DFT results

1. Pt9Mg2Y (P4/mmm, No. 123): r²SCAN ε1 at 633 nm 2.4, imaginary part of the relative permittivity at 633 nm 23
2. Ga4Rh5Ti (P4/mmm, No. 123): r²SCAN unscreened free-electron (Drude) plasma energy 4.02 eV, smallest principal value of unscreened ħω_p 3.94 eV, lowest plasmon energy 19.03 eV, percentage of solar radiation absorbed by an opaque slab 45 %, VLT (10 nm film) 24 %, hyperbolic spectral bandwidth Δ(ħω) 0.00 eV
3. La18.18Hf18.18O63.64 glass, carbon dopant on an oxygen site, averaged over sites: HSE06 (remark: this method failed its lab check; a learned potential made the glass) (+/2+) thermodynamic transition level above the valence band edge 2.89 eV, (+/2+) thermodynamic transition level below the conduction band edge 2.44 eV, (0/+) thermodynamic transition level above the valence band edge 3.39 eV, (0/+) thermodynamic transition level below the conduction band edge 1.95 eV, (-/0) thermodynamic transition level above the valence band edge 3.61 eV, (-/0) thermodynamic transition level below the conduction band edge 1.72 eV
4. AlNiGe (P4/nmm, No. 129): MACE-MPA-0 (machine-learned potential) elastic stiffness constant C44 43.94 GPa, Poisson's ratio from the Hill-averaged bulk and shear moduli 0.325, longitudinal acoustic velocity (polycrystalline average) 5.364 km s⁻¹, polycrystalline transverse sound velocity 2.729 km s⁻¹, Debye temperature from elastic constants 372.6 K
5. ZnNa2SiS2Se2 (Fmm2, No. 42), (010) biaxial strain, ε = +2.4%: PBEsol mean atomic volume 24.8 A^3/atom
6. IrCo2TiSi5 (P3m1, No. 156), (0001) biaxial strain, ε = -1%: PBEsol electronic density of states near the Fermi level (within about 0.2 eV) 0.566 states/eV per atom, E(ε) − E(0) 2.110 meV/atom, average in-plane stress (tensile positive) -1.550 GPa
7. CrF2 (P21/c): r²SCANh ΔEf -2.87 eV/atom; vs experimental value: formation enthalpy = -778 kJ/mol (298 K)
8. BaAs2S4 (P1, No. 1): r²SCAN+rVV10 shear elastic modulus 8 GPa, E 22 GPa
9. stannite-type HgCu2SiTe4: r²SCANh calculated smallest direct gap 0.86 eV, theoretical density 6.44 g cm⁻³, formation energy with respect to competing phases -14 meV/atom; vs experimental value: density = 6.5416 g/cm³ (tetragonal, calculated from X-ray cell)
10. Ga4Pt3Ca2Si (P-4m2, No. 115): r²SCAN optical reflectivity R at 450 nm 54 %, optical reflectivity R at 550 nm 61 %, optical reflectivity R at 633 nm 60 %, optical reflectivity R at 650 nm 60 %
11. SrRh3Sn2 (P6mm), on the lattice of CaRh3Sn2: r²SCAN ⟨dNN⟩ 2.731 Å, mean distance between the strontium site and the 6 closest atoms 3.196 Å
12. TlGa2I3 (P21/m), (011) surface: r²SCAN+rVV10 surface formation energy 0.24 J/m^2
13. Mo2MnO8 (P-1, No. 2): HSE06 calculated monolayer band gap 3.58 eV
14. Au2Ag7Pt2 (C2/m, No. 12): r²SCAN calculated E_gap with SO coupling 0.00 eV
15. FeLa2S4 (P-1, No. 2): r²SCAN+rVV10 mean atomic volume 23.8 A^3/atom
16. V5MgO12 (P1, No. 1): r²SCAN+U mean atoms-in-molecules (AIM) charge on Mg 1.78 e, mean atoms-in-molecules (AIM) charge on V 2.23 e, mean atoms-in-molecules (AIM) charge on O -1.08 e
17. Sn3Ni2Sc (I4/mmm, No. 139): r²SCAN ⟨V_Bader⟩(Sc) 13.3 Å3, ⟨V_Bader⟩(Ni) 16.6 Å3, ⟨V_Bader⟩(Sn) 24.3 Å3
18. SrBrCl (Pnma): r²SCAN+rVV10 bulk elastic modulus 24 GPa
19. YSc3Pt2 (Pmc21): r²SCAN ⟨V_Bader⟩(Y) 16.6 Å3, ⟨V_Bader⟩(Sc) 12.3 Å3, ⟨V_Bader⟩(Pt) 37.5 Å3
20. AlZnY (P-6m2, No. 187): r²SCAN ΔEf -0.52 eV/atom
21. MgBa4Te5 (R-3m, No. 166): PET-OMAD-S+D3(BJ) (machine-learned potential) mean atomic volume 36.5 A^3/atom
22. AlCuI2Cl2 (C2, No. 5): r²SCAN+rVV10 mean atoms-in-molecules (AIM) charge on Cu 0.51 e, mean atoms-in-molecules (AIM) charge on Al 2.33 e, mean atoms-in-molecules (AIM) charge on I -0.62 e, mean atoms-in-molecules (AIM) charge on Cl -0.80 e
23. Co3ScGeC (P6/mmm, No. 191): r²SCAN (remark: metallic, and in good metals electrons carry most of the heat) ratio of bulk modulus to shear modulus 1.96, P-wave velocity VP 6.93 km s⁻¹, S-wave velocity VS 3.82 km s⁻¹, mean acoustic wave velocity 4.26 km s⁻¹, Debye temperature 562 K, minimum lattice thermal conductivity 1.6 W/m-K
24. InAs: HSE06+D3 calculated smallest direct gap 0.60 eV, theoretical density 5.76 g cm⁻³, formation energy with respect to competing phases -219 meV/atom; vs experimental value: band gap = 0.36 eV (cubic, 300 K), density = 5.667 g/cm³ (cubic, 300 K)